{"formula": "Ta₂NiRuSn₂", "sg": "I4̄2d, tetragonal", "xc": "r²SCAN", "rigidity modulus [GPa]": 80.5, "elastic modulus (E) [GPa]": 209, "Poisson's ratio": 0.30, "ρ [g/cm^3]": 11.3, "hydrostatic bulk modulus [GPa]": 173, "universal elastic anisotropy index": 0.00}